r2SCAN+D4 gives YAlC (space group Cmcm) a unit cell volume (Z = 4) of 213.1 Å³.